Computed values

When thallium indium diselenide (I4/mcm, #140) is calculated with LDA, the volume of the conventional unit cell is 412.7 Å³, the number of atoms in the cell is 16 and the volume per atom is 25.79 Å³.
When OH2SeCl2 (P-1, #2) is calculated with r2SCAN+D4, the volume of the conventional unit cell (Z = 2) is 215.0 Å³.
When V4OF11 (P1) is calculated with r2SCAN+U, the volume of the conventional unit cell is 199.8 Å³ and the number of formula units Z is 1.
We ran mBEEF on InSnBi (I4mm, #107) and found that its volume of the conventional unit cell (Z = 2) is 167.5 Å³.
When Al2SiSe (I-42d, #122) is calculated with HSE06, the volume of the conventional unit cell (16 atoms) is 374.9 Å³ and the volume per atom is 23.43 Å³.
We ran PBE0 on thiospinel CuV2S4 and found that its volume of the conventional unit cell is 976.6 Å³ and its number of atoms in the cell is 56.
When Gd(NO3)(OH)2 (P21, #4) is calculated with PBEsol, the volume of the conventional unit cell is 178.0 Å³ and the number of atoms in the cell is 18.
When RuCuAl2 (P4/mmm, #123) is calculated with r2SCAN, the volume of the conventional unit cell is 52.48 Å³, the number of formula units Z is 1 and the volume per atom is 13.12 Å³.
When tribarium tungstate (Fm-3m, #225) is calculated with HSE06, the volume of the conventional unit cell is 689.2 Å³, the number of formula units Z is 4 and the volume per atom is 17.23 Å³.
We ran PET-OMat-S+D3(BJ) (machine-learned potential) on BeCdZnTe2Se (C2, #5) and found that its volume of the conventional unit cell (24 atoms) is 622.1 Å³ and its volume per atom is 25.92 Å³.
When KCuFe(PO4)2 (P21/c, #14) is calculated with r2SCAN+U, the volume of the conventional unit cell is 647.9 Å³, the number of formula units Z is 4 and the volume per atom is 12.46 Å³.
When sodium bromate (P213, #198) is calculated with HSE06+D3, the volume of the conventional unit cell is 289.6 Å³ and the number of formula units Z is 4.
When FeSeS (P213, #198) is calculated with r2SCAN, the volume of the conventional unit cell (12 atoms) is 174.5 Å³.
We ran MACE-MPA-0 (machine-learned potential) on Sc3SnO (Pm-3m) and found that its volume of the conventional unit cell is 90.95 Å³ and its number of formula units Z is 1.
When NaMnSb (P4/nmm, #129) is calculated with PBEsol, the volume of the conventional unit cell is 137.9 Å³ and the number of formula units Z is 2.
We ran r2SCAN on ZrFe6Ge4 (R-3m, #166) and found that its volume of the conventional unit cell (hexagonal axes, Z = 3) is 450.8 Å³ and its volume per atom is 13.66 Å³.